Simulation summary

B4TiZr(11-20) surface [P6/mmm], 9.3 Å slab | DFT-r2SCAN | near-Fermi-level density of states (DOS, window half-width ≈ 0.2 eV) 0.433 states/eV per atom
B2W3 [Immm] | DFT-r2SCAN | plasma frequency 4.78 eV | v_F,rms 5.31 ×10⁵ m/s | ρ_0λ product 12.1 ×10⁻¹⁶ Ω m² | min. plasma freq. 4.22 eV | plasma frequency along the direction where it is highest 5.42 eV | ρ × λ (best axis) 9.56 ×10⁻¹⁶ Ω m²